crystal, space group, method, remark, result
SrZnCu2As2, "P-3m1, #164", PET-OMat-S (machine-learned potential), -, volume of the unit cell (6 atoms) 112.2 Å³
Y2Pt3Zn, Fmmm, DFT (r2SCAN), -, volume of the unit cell (48 atoms) 966.7 Å³
VMn2Co3, "Cmmm, #65", DFT (r2SCAN), -, volume of the unit cell (Z = 4) 285.4 Å³
TaHS2, "P-62c, #190", r2SCAN+rVV10, -, volume of the unit cell 882.6 Å³; number of formula units Z 14; volume per atom 15.76 Å³
Cs2PdS2, "Immm, #71", DFT (r2SCAN), -, volume of the unit cell 294.1 Å³; number of formula units Z 2
LiBaSr2Sc2GaAs2O5, "Cmme, #67", DFT (r2SCAN), -, volume of the unit cell (56 atoms) 943.0 Å³
InAu2Sb, "R-3m, #166", WC, -, volume of the unit cell (hexagonal axes) 268.9 Å³; number of formula units Z 3
Au3ZnAl2, "P4/mmm, #123", HISS, -, volume of the unit cell (Z = 1) 95.29 Å³
Tl2Cu3Br8, C2/m, r2SCAN+U+rVV10, -, volume of the unit cell (Z = 2) 698.6 Å³; volume per atom 26.87 Å³
Mg5GaSn, "P4/mmm, #123", DFT (r2SCAN), -, volume of the unit cell 154.1 Å³; number of atoms in the cell 7; volume per atom 22.02 Å³
CdMgTe2, "P4/mmm, #123", DFT (PBEsol), -, volume of the unit cell 106.3 Å³; number of formula units Z 1
TaNbO5, "I4mm, #107", DFT (PBE), -, volume of the unit cell (Z = 2) 266.9 Å³; volume per atom 19.07 Å³
K2Mn2V9O17, P1, r2SCANh, -, volume of the unit cell (30 atoms) 364.2 Å³
Na2UBr6, Fm-3m, DFT (PBEsol), -, volume of the unit cell 1196 Å³; number of formula units Z 4
SrY4Rh5, "P4/mmm, #123", DFT (PBEsol), -, volume of the unit cell 199.6 Å³; number of formula units Z 1; volume per atom 19.96 Å³
Pb2TiSnO6, "P4/mmm, #123", DFT (PBEsol), -, volume of the unit cell (10 atoms) 128.2 Å³
Mg4InV3P16O48, P-1, r2SCAN+U, -, volume of the unit cell 891.4 Å³; number of formula units Z 1
weberite-type Ag2Te2O7, -, SevenNet-0 (machine-learned potential), -, volume of the unit cell 590.3 Å³; number of atoms in the cell 44
Zr2Ti2NbN5, C2/m, DFT (PBE), -, volume of the unit cell (20 atoms) 218.0 Å³
Hf3ZrO8, "P-4m2, #115", DFT (PBEsol), -, volume of the unit cell (12 atoms) 131.3 Å³
VCu, "P21/m, #11", DFT (r2SCAN), -, volume of the unit cell (Z = 2) 49.03 Å³
VFe3, "Pm-3m, #221", WC, doubtful, volume of the unit cell 43.71 Å³; number of atoms in the cell 4; volume per atom 10.93 Å³
YTaMo2W2, "Imm2, #44", DFT (PBE), -, volume of the unit cell 223.6 Å³; number of formula units Z 2; volume per atom 18.63 Å³
KC8Cl, "P3m1, #156", r2SCAN+rVV10, -, volume of the unit cell (Z = 1) 143.4 Å³